DFT results

When O12Sc2Si3Sr3 (Ia-3d) is calculated with r²SCAN, the n-type DOS effective mass is 0.83 m_e, the effective conduction band density of states (300 K) is 1.9e+19 cm⁻³, the energy difference between the first and second conduction bands is 0.71 eV, the hole effective mass is 4.6 m_e, the valence band DOS mass is 7.0 m_e and the NV (300 K) is 4.6e+20 cm⁻³. When Ag2BiRb4Sb (Amm2) is calculated with r²SCAN+rVV10, the n-type DOS effective mass is 0.29 m_e, the effective conduction band density of states (300 K) is 3.9e+18 cm⁻³, the energy difference between the first and second conduction bands is 0.05 eV, the hole effective mass is 3.0 m_e, the valence band DOS mass is 7.9 m_e and the NV (300 K) is 5.5e+20 cm⁻³. We ran r²SCAN on Bi2F8Ra (C2/m) and found that its n-type DOS effective mass is 1.4 m_e, its effective conduction band density of states (300 K) is 4.3e+19 cm⁻³, its energy difference between the first and second conduction bands is 0.98 eV, its hole effective mass is 1.7 m_e, its valence band DOS mass is 2.7 m_e and its NV (300 K) is 1.1e+20 cm⁻³. We ran r²SCAN+U on Ba4Fe3MoO12 (P4/mmm) and found that its n-type DOS effective mass is 0.91 m_e, its effective conduction band density of states (300 K) is 2.2e+19 cm⁻³, its gap to the next-higher conduction band in the same spin channel is 1.53 eV, its energy of the opposite-spin conduction band minimum above the CBM is 1.04 eV, its hole effective mass is 0.87 m_e and its valence band DOS mass is 1.5 m_e.